{"formula": "In1 Mg2", "sg": "I4/mmm, no. 139", "xc": "r2SCAN meta-GGA", "Fermi-surface average of v_F [10⁵ m/s]": 11.97, "polarization-averaged intraband plasma energy [eV]": 8.681, "in-plane Drude plasma frequency [eV]": 8.951, "Drude plasma energy ħω_p along the c axis [eV]": 8.113, "mean ρ_0 × λ over crystal directions [10⁻¹⁶ Ω m²]": 8.985, "basal-plane ρλ [10⁻¹⁶ Ω m²]": 8.609}
{"formula": "Au1 In1 Ni1 Pd1", "sg": "Pmmm, no. 47", "case": "-1% biaxial strain in the (001) plane", "xc": "OFR2", "remark": "doubtful", "Fermi-surface average of v_F [10⁵ m/s]": 4.066}
{"formula": "Zn3Al", "sg": "Cmmm", "xc": "optPBE-vdW", "Fermi-surface average of v_F [10⁵ m/s]": 13.30}
{"formula": "ScZrRuCo", "sg": "P4mm", "case": "-1.2% biaxial strain in the (100) plane", "xc": "TPSS", "remark": "doubtful", "Fermi-surface average of v_F [10⁵ m/s]": 3.505}
{"formula": "In1 Li2", "sg": "I4/mmm, no. 139", "case": "on the lattice of Mg2In", "xc": "r2SCAN meta-GGA", "remark": "doubtful", "Fermi-surface average of v_F [10⁵ m/s]": 9.513}